Computed values

At the r2SCAN+rVV10 level, BeSe(100) [F-43m] grown on Sm2O2Te(101) [I4/mmm] shows a work of separation (WoS) of 1.36 J/m^2, a shortest nearest-neighbour distance across the interface of 1.52 Å and an interfacial dipole shift of 3.19 eV.